DFT results

According to r2SCAN shifted to the HSE06 gap, Ca2CdO6Te (space group P2_1/c) has a static refractive index n(0) of 1.91, a high-frequency dielectric constant ε∞ of 3.64, a n at 589 nm of 1.94, a long-wavelength birefringence of 0.015, a double refraction for 589 nm light of 0.015 and an Abbe number of 35.